{"compound": "HfInH", "space_group": "P-6m2", "method": "r2SCAN", "⟨V_Bader⟩(Hf) [Å^3]": 15.4, "⟨V_Bader⟩(In) [Å^3]": 25.8, "⟨V_Bader⟩(H) [Å^3]": 6.0}
{"compound": "MnSn4Te5", "space_group": "I4", "method": "r²SCAN+rVV10", "elastic stiffness constant C11 [GPa]": 110, "elastic stiffness constant C12 [GPa]": 25.3, "elastic stiffness constant C13 [GPa]": 4.9, "elastic stiffness constant C33 [GPa]": 94.4, "elastic stiffness constant C44 [GPa]": 16.2, "elastic stiffness constant C66 [GPa]": 29.6}
{"compound": "amorphous As36Ge5Se59", "method": "r²SCAN with HSE06's shift", "remark": "a learned potential made the glass; this method failed a lab check: Tauc gap, between like materials", "calculated Tauc band gap [eV]": 1.674}
{"compound": "RhLiK3O4", "space_group": "C2/c", "method": "r2SCAN", "electron density-of-states effective mass [m₀]": 23, "effective density of states in the conduction band at 300 K [cm^-3]": 2.7e+21, "energy separation to the next conduction band of the same spin [eV]": 0.00, "hole effective mass [m₀]": 17, "hole density-of-states effective mass [m₀]": 13, "Nv at 300 K [cm^-3]": 1.1e+21}
{"compound": "Mo6MnTe6", "space_group": "C2/m", "method": "r²SCAN+rVV10", "manganese 3d occupation number per atom": 5.4, "manganese 3d band centre (filled states only, Fermi level at zero) [eV]": -3.96, "molybdenum 4d occupation number per atom": 5.2, "molybdenum 4d band centre (filled states only, Fermi level at zero) [eV]": -2.88, "tellurium 5s occupation number per atom": 1.8, "tellurium 5s band centre (filled states only, Fermi level at zero) [eV]": -11.77}
{"compound": "AuTh", "space_group": "Cmcm", "system": "(110) surface, top layer Th, then Au", "method": "r2SCAN", "half the trace of the surface stress tensor (tensile positive) [N/m]": 1.6}
{"compound": "Sr(VO)2(PO4)2", "space_group": "Fdd2", "method": "HSE06", "optical permittivity ε_opt": 3.46, "refractive index (RI)": 1.86, "birefringence δ": 0.100, "sub-bandgap reflectance": 0.091, "clamped-ion polarisability [Å³ per formula unit]": 18.6}
{"compound": "Fe3Co4Al", "space_group": "P4/mmm", "method": "the RPA on formation and cohesion (on r²SCAN's orbitals)", "remark": "from ferromagnetic hcp Co", "RPA formation energy [eV per atom]": -0.167}
{"compound": "MoLa2SiO8", "space_group": "P21/c", "method": "r2SCAN", "hole effective mass at 2 degrees from the crystallographic c direction [m₀]": 3.4, "hole effective mass along the b axis [m₀]": 4.3, "mh* (2° from a*) [m₀]": 17}
{"compound": "As2SeS2", "space_group": "P21/c", "system": "F on S's site, site 4e at 0.37 0.63 0.38, in the growth that favours it most", "method": "r²SCAN+rVV10 with HSE06 band edges", "remark": "further charges may be stable", "formation energy (charge +1, Fermi level at VBM) [eV]": -0.09, "formation energy (charge 0, Fermi level at VBM) [eV]": 1.10, "formation energy (charge -1, Fermi level at VBM) [eV]": 2.29}
{"compound": "TcKBr3", "space_group": "C2/m", "method": "r²SCAN+rVV10", "E above hull [meV atom⁻¹]": 100, "cohesive energy [eV per atom]": 3.45, "mass density [g/cm^3]": 4.03}
{"compound": "LaBaSi4N7", "space_group": "P63mc", "system": "600 K", "method": "r2SCAN", "lattice thermal conductivity κL in the a direction [W m⁻¹ K⁻¹]": 2.0, "κ_lat (b axis) [W m⁻¹ K⁻¹]": 2.0, "κL,c [W m⁻¹ K⁻¹]": 2.2}
{"compound": "Os2YbSi2", "space_group": "I4/mmm", "system": "(101) surface, top layer a half layer of Yb, then Os", "method": "r2SCAN", "half the trace of the surface stress tensor (tensile positive) [N/m]": 0.9}
{"compound": "Os2LiRbO8", "space_group": "C2/m", "method": "r2SCAN", "principal component of the electric field gradient at the rubidium site [×10²¹ V/m²]": -5.91, "η of the EFG at Rb": 0.22, "magnitude of CQ(Rb) [MHz]": 19.1, "frequency of the uppermost Rb NQR line [MHz]": 9.62, "principal component of the electric field gradient at the lithium site [×10²¹ V/m²]": -0.07}
{"compound": "tetragonal Ti4O5 (101) deposited on rhombohedral Sb2Te3 (0001)", "method": "r²SCAN+rVV10", "remark": "this method failed a lab check: work of separation", "W_sep [J/m^2]": 2.26}
{"compound": "BaSrNF", "space_group": "R3m", "method": "r2SCAN", "cell volume per atom [Å³ per atom]": 20.7}
{"compound": "ZnAu3Ba2Ge4", "space_group": "P-4m2", "method": "r2SCAN", "electronic density of states at the Fermi level N(EF) [per eV per atom]": 0.38}
{"compound": "Al3GaAs3Sb", "space_group": "P3m1", "system": "neutral missing As atom (next to 3 Al and 1 Ga), supercell size: 32 atoms, reference: pure elements", "method": "PBEsol", "energy of formation [eV]": 3.53}
{"compound": "Y3Co2Ga4", "space_group": "C2/m", "method": "r2SCAN", "gallium 4p occupation number per atom": 2.4, "gallium 4p band centre (filled states only, Fermi level at zero) [eV]": -2.22}
{"compound": "GeSiF6", "space_group": "Fmmm", "method": "r²SCAN+rVV10", "effective electron mass in the a direction [m₀]": 0.97, "electron effective mass along the c axis [m₀]": 2.5}
{"compound": "PrC6N9", "space_group": "Cmcm", "method": "r2SCAN", "electron effective mass along the c axis [m₀]": 1.0, "electron mass parallel to the b-axis [m₀]": 1.2, "effective electron mass in the a direction [m₀]": 3.3}
{"compound": "KHSe", "space_group": "P21/m", "system": "using the RbHSe cell parameters", "method": "BEEF-vdW", "bulk elastic modulus [GPa]": 6}
{"compound": "Mo6V5Ta", "space_group": "Immm", "method": "r2SCAN", "cell volume per atom [Å³ per atom]": 14.7}
{"compound": "bilayer with WTeS on top of MoSi2N4", "method": "r²SCAN+rVV10 with HSE06 band edges", "remark": "this method failed a lab check: barrier for holes", "valence band discontinuity ΔEv (positive if higher in MoSi2N4) [eV]": 0.0339}
{"compound": "NaCl2F8", "space_group": "C2/c", "method": "r2SCAN", "effective mass of electrons at an angle of 2° to [101] [m₀]": 12, "effective mass of electrons at an angle of 21° to [10−1] [m₀]": 40}
{"compound": "glassy Ta0.59La0.41O2.09", "method": "r²SCAN+rVV10", "remark": "a learned potential made the glass; this method failed its lab check; its conductivities tend to be low", "Allen–Feldman (AF) thermal conductivity at T = 300 K [W m⁻¹ K⁻¹]": 0.677, "heat diffusivity at 300 K [mm²/s]": 0.307}
{"compound": "Mg3MnO8B2", "space_group": "C2/m", "system": "300 K", "method": "r²SCAN+U", "phonon frequency below which 50% of the heat is carried for a grain size of 100 nm [cm^-1]": 166, "phonon frequency below which 90% of the heat is carried for a grain size of 100 nm [cm^-1]": 320}
{"compound": "Ru4Ir3", "space_group": "P63/m", "method": "r2SCAN", "electronic density of states at the Fermi level N(EF) [per eV per atom]": 0.76}
{"compound": "ZrInCuSe3", "space_group": "Cmcm", "system": "N on the Se site, 8f (0, 0.37, 0.05), growth conditions giving the lowest defect formation energy", "method": "r²SCAN with HSE06 band edges", "formation energy with the Fermi level at midgap [eV]": 1.25}
{"compound": "AlZnV4N2", "space_group": "P-6m2", "method": "r2SCAN", "cell volume per atom [Å³ per atom]": 11.6}
{"compound": "VHfO4F", "space_group": "C2/m", "method": "r2SCAN", "magnitude of CQ(V) [MHz]": 6.94, "frequency of the uppermost V NQR line [MHz]": 1.40, "principal component of the electric field gradient at the fluorine site [×10²¹ V/m²]": 6.46, "η of the EFG at F": 0.11}
{"compound": "ZnYF5", "space_group": "C2/c", "system": "300 K", "method": "r2SCAN", "heat-carrier mean free path (median) [nm]": 4.9, "κ-weighted median phonon speed [km s⁻¹]": 2.8, "median relaxation time of heat-carrying phonons [ps]": 1.6}